Computed values

C6H18Cl2N2O2 (space group P-1) was studied in r²SCAN+rVV10, where its electron DOS mass mde equals 2.4 m_0, its Nc at room temperature equals 9.5e+19 per cm³, its E_CB2 − E_CB1 equals 0.41 eV, its effective hole mass equals 15 m_0, its hole DOS mass mdh equals 11 m_0 and its effective valence band density of states (300 K) equals 9.3e+20 per cm³. Within r²SCAN+rVV10, monoclinic C3Se2Cl4 (space group No. 11) is found to have an electron DOS mass mde of 4.2 m_0, a Nc at room temperature of 2.2e+20 per cm³, an E_CB2 − E_CB1 of 0.16 eV, an effective hole mass of 1.4 m_0, a hole DOS mass mdh of 6.9 m_0 and an effective valence band density of states (300 K) of 4.6e+20 per cm³. trigonal PaHfMoO6 (space group No. 163) was studied in r²SCAN+U, where its electron DOS mass mde equals 23 m_0, its Nc at room temperature equals 2.8e+21 per cm³, its ΔE to next CB (same spin) equals 0.00 eV, its effective hole mass equals 4.8 m_0, its hole DOS mass mdh equals 7.4 m_0 and its effective valence band density of states (300 K) equals 5e+20 per cm³. Within r²SCAN+rVV10, C19H14F3N3 (space group P-1) is found to have an electron DOS mass mde of 6.2 m_0, a Nc at room temperature of 3.9e+20 per cm³, an E_CB2 − E_CB1 of 0.22 eV, an effective hole mass of 17 m_0, a hole DOS mass mdh of 9.4 m_0 and an effective valence band density of states (300 K) of 7.3e+20 per cm³.